Computed values

compound & method & remark & result & measured \\
\hline
IrO2/InAs(100) & r2SCAN with HSE06 band edges & this method failed a lab check: a barrier's change between two contacts on one III–V crystal; this method failed a lab check: a barrier's change between two nitrides or other such compounds on Si or Ge & Schottky barrier Φn -0.22 eV; Schottky barrier Φp 0.47 eV & - \\
P21/c Co2Al9(101) on Fm-3m Li2O(111) & r2SCAN+rVV10 with HSE06 band edges & this method failed a lab check: a barrier's change between two metals on one substrate & Schottky barrier Φn 3.06 eV; Schottky barrier Φp 3.61 eV & - \\
Fm-3m Pd(111) on P-3m1 La2O2S(0001), fit 2 & r2SCAN+rVV10 with HSE06 band edges & this method failed a lab check: a barrier's change between two metals on one substrate & Schottky barrier Φn 2.19 eV; Schottky barrier Φp 1.89 eV & - \\
Ru(0001) on a SnO2(100) (rutile type) substrate & r2SCAN+rVV10 with HSE06 band edges & the interface didn't stay intact & Schottky barrier Φn 0.03 eV & - \\
trigonal Ag2F(01-11)/cubic ZrO2(111) & r2SCAN+rVV10 with HSE06 band edges & this method failed a lab check: a barrier's change between two metals on one substrate & Schottky barrier Φn 2.16 eV; Schottky barrier Φp 2.83 eV & - \\
NaCl-type PaAs(100)/cubic BaO(100), fit 2 & r2SCAN+rVV10 with HSE06 band edges & this method failed a lab check: a barrier's change between two metals on one substrate & Schottky barrier Φn -0.101 eV; Schottky barrier Φp 3.33 eV & - \\
Mo(110) on SnO2(100) (rutile structure) & r2SCAN+rVV10 with HSE06 band edges & the interface didn't stay intact & Schottky barrier Φn -0.64 eV & - \\
In/ZnS(110) & r2SCAN with HSE06 band edges & this method failed a lab check: a barrier's change between two contacts on one III–V crystal; this method failed a lab check: a barrier's change between two nitrides or other such compounds on Si or Ge & Schottky barrier Φn 1.28 eV; Schottky barrier Φp 2.08 eV & In on ZnS: Schottky barrier for electrons = 1.5 eV (vacuum-cleaved, photoresponse) \\